Simulation summary

r2SCAN+rVV10 predicts that the potassium tin vanadium telluride KSnVTe4 (space group Pm, monoclinic) has a magnitude of the spin contribution to the vanadium magnetic moment in the presence of SOC of 1.97 μ_B.